DFT results

Calculations on tetragonal Mn2Pd9Sb (P4/mmm) with DFT (r2SCAN) yield a net magnetic moment of 9.65 μB/formula unit.
Calculations on VW3O8 (Immm) with DFT (r2SCAN) (remark: another spin order may be lower) yield a net magnetic moment of 0.82 μB/formula unit.
With DFT (r2SCAN), we obtain for Cu3Au-type HfRh3 a net magnetic moment of 0.00 μB/formula unit.
Calculations on monoclinic Sr2PN3 (Cm) with hybrid DFT (HSE06) yield a net magnetic moment of 0.00 μB/formula unit.
With DFT (r2SCAN), we obtain for tetragonal Fe3PtNi12 (P4/mmm) a net magnetic moment of 18.18 μB/formula unit.
Calculations on tetragonal MnPt5Fe2 (I4/mmm) with BEEF-vdW (remark: not the ground state) yield a net magnetic moment of 12.11 μB/formula unit.
With DFT (r2SCAN), we obtain for MgNb4O8 (F-43m) a net magnetic moment of 0.00 μB/formula unit.
Calculations on triclinic LiZn3AlO8H8Br4Cl2 (P1) with r2SCAN+rVV10 yield a net magnetic moment of 0.00 μB/formula unit.
With DFT (r2SCAN), we obtain for hexagonal MgCu (P63/mmc) a net magnetic moment of 0.00 μB/formula unit.
Calculations on orthorhombic CuZnSn4O10 (Amm2) with DFT (PBEsol) (remark: another spin order may be lower) yield a net magnetic moment of 1.00 μB/formula unit.
Calculations on tetragonal MgFe2Rh4Al (P4/mmm) with DFT (r2SCAN) yield a net magnetic moment of 9.02 μB/formula unit.
With r2SCAN+rVV10, we obtain for half-Heusler ScPtSb (F-43m) a net magnetic moment of 0.00 μB/formula unit.
Calculations on rhombohedral Y2Mn5Co12 (R-3m) with DFT (r2SCAN) yield a net magnetic moment of 36.09 μB/formula unit.
Calculations on tetragonal CaAg2ZrF8 (I-4) with DFT (r2SCAN) yield a net magnetic moment of 0.00 μB/formula unit.
Calculations on Sr2FeO3 (Immm) with HISS (remark: other calculations of this phase find no net moment) yield a net magnetic moment of 4.00 μB/formula unit.
Calculations on tetragonal CrZrTaO6 (P42nm) with r2SCAN+U yield a net magnetic moment of 0.00 μB/formula unit.
Calculations on tetragonal Tl2SnSe5 (I4/mcm) with DFT (r2SCAN) yield a net magnetic moment of 0.00 μB/formula unit.
Calculations on KPt (Pm-3m) with DFT (r2SCAN) yield a net magnetic moment of 0.00 μB/formula unit.
Calculations on monoclinic Mg2TeO5 (C2/c) with hybrid DFT (HSE06) yield a net magnetic moment of 0.00 μB/formula unit.
With DFT (r2SCAN), we obtain for rhombohedral AlSiP (R3m) a net magnetic moment of 0.00 μB/formula unit.
Calculations on monoclinic LiGeSbTe3 (Cm) with r2SCAN+rVV10 yield a net magnetic moment of 0.00 μB/formula unit.
With HSE06+D3, we obtain for CuPt-ordered Ga2AsP a net magnetic moment of 0.00 μB/formula unit.
Calculations on tetragonal lanthanum copper oxyselenide (P4/nmm) with hybrid DFT (HSE06) yield a net magnetic moment of 0.00 μB/formula unit.
Calculations on tetragonal NpAsS (P4/nmm) with MS1 (remark: another spin order may be lower) yield a net magnetic moment of 3.71 μB/formula unit.
With DFT (r2SCAN), we obtain for triclinic Rb5Ni2O4 (P-1) a net magnetic moment of 3.00 μB/formula unit.
Calculations on tetragonal CaY2Zn (P4/mmm) with DFT (r2SCAN) yield a net magnetic moment of 0.00 μB/formula unit.
Calculations on orthorhombic Mn5Rh6Si (Immm) with DFT (r2SCAN) yield a net magnetic moment of 0.00 μB/formula unit.
With DFT (PBE), we obtain for tetragonal MnAu2 (I4/mmm) a net magnetic moment of 4.06 μB/formula unit.
Calculations on Ca15MgIn31AlO64 (R3m) with DFT (r2SCAN) yield a net magnetic moment of 0.00 μB/formula unit.
With hybrid DFT (HSE06), we obtain for AgGePH3Br3 (Cc) a net magnetic moment of 0.00 μB/formula unit.
Calculations on monoclinic K3BCl6 (C2/m) with r2SCAN+rVV10 yield a net magnetic moment of 0.00 μB/formula unit.
Calculations on BaCaNb4O8 (P2/c) with DFT (r2SCAN) yield a net magnetic moment of 0.00 μB/formula unit.